Simulation summary

According to r2SCAN+rVV10 shifted to the HSE06 gap, BaCaAsH (P63mc) has a calculated excess of the optical onset over the energy gap of 0.07 eV, a lowest photon energy with direct absorption coefficient α_dir ≥ 10 μm⁻¹ of 2.79 eV, a direct absorption coefficient at 589 nm of 0.00 per μm and a photovoltaic efficiency limit of a 0.5 μm film from direct optical transitions of 12.8 %.
At the r2SCAN+rVV10 level, GaPSe4 (C2/c) shows a stiffness matrix element C11 of 24.1 GPa, a stiffness matrix element C12 of 4.9 GPa, a stiffness matrix element C13 of 4.7 GPa, a stiffness matrix element C22 of 93.4 GPa, a stiffness matrix element C23 of 2.4 GPa and a stiffness matrix element C33 of 20.5 GPa.
According to DFT (r2SCAN), ThCa2S4 (Cmmm) has a longest Th–X distance (X = first-shell neighbor) of 2.783 Å.
At the r2SCAN+U level, CuCaBa3Si6O17 (Ama2) shows an E_hull of 8 meV per atom and a theoretical density of 3.86 g/cm3.
At the HSE06 with spin–orbit coupling level, Sr2Sb2O2Te3 (C2/m) shows an intrinsic electron or hole concentration at 300 K of 4.7e+14 cm^-3, an intrinsic electron or hole concentration at 600 K of 2.4e+17 cm^-3 and an intrinsic electron or hole concentration at 900 K of 2.7e+18 cm^-3.
At the r2SCAN+rVV10 with HSE06 band edges level, hexagonal BN (0001) covered by cubic CaF2 (111) shows a valence band offset ΔEv (positive if lower in BN) of -2.80 eV and a conduction band offset ΔEc (positive if lower in BN) of 1.18 eV.
According to DFT (r2SCAN), TiHfP (P-62m) has a R(589 nm) of 61.62 %, a refractive index n (λ = 589 nm) of 3.067, a refractive index n (λ = 193 nm) of 2.316 and a k at 193 nm of 2.016.
According to DFT (r2SCAN), Mg3Rh2Cd3 (P-62m) has a per-atom electron population of the occupied Rh(4d) states of 9.0, a mean energy of the filled rhodium 4d states measured from the Fermi level of -1.95 eV, a per-atom electron population of the occupied Cd(4d) states of 10 and a mean energy of the filled cadmium 4d states measured from the Fermi level of -9.22 eV.